DFT results

| Compound | Functional | Remark | Result |
|---|---|---|---|
| Pm-3m CoAl(110) on P63/mmc AgCoO2(10-10) | r2SCAN+rVV10 | this method failed a lab check: work of separation | work of separation (WoS) 2.73 J/m2 |
| Cmce P(010) with a F-43m AlSb(100) overlayer | r2SCAN+rVV10 | - | work of separation (WoS) 0.394 J/m2; minimum interfacial distance 2.62 angstrom; interface dipole potential 0.629 eV |
| Pna2_1 MgSiN2(010) with a F-43m SiGe(110) overlayer, fit 2 | r2SCAN+rVV10 | - | work of separation (WoS) 1.96 J/m2; minimum interfacial distance 1.75 angstrom; interface dipole potential 1.33 eV |
| Rh(001) in contact with CoSi(001) (FeSi type) | r2SCAN+rVV10 | this method failed its lab check | interfacial cleavage energy 4.60 J/m2; adhesion energy W_ad (capped at twice the metal's surface energy) 4.60 J/m2; contact angle 60 degrees |